Simulation summary

r2SCAN meta-GGA gives V substituting for Ti (site 3 of 3) in Cr2Ti3CN4 (R3m) (1 in 12) (remark: doubtful) a lattice parameter a of 2.995 Å, a unit cell dimension c of 36.04 Å, an average of the 6 shortest interatomic distances from the doping site of 2.131 Å and a volumetric strain based on volume per atom of -0.375 %.
In experiments on Fe3Si (Fm-3m), a = 5.655 Å (BiF3 type (D03)). rev-vdW-DF2 gives gupeiite (triiron silicide) a lattice parameter a of 5.571 Å.